Simulation summary

Within LDA, cesium tantalate (CsTaO3) in Pm-3m is found to have a volume of the unit cell of 66.86 Å³ and a number of formula units Z of 1.
Ni9O8F2 in R-3m was studied in r2SCAN+U, where its volume of the unit cell (hexagonal axes, Z = 3) equals 544.4 Å³ and its volume per atom equals 9.550 Å³.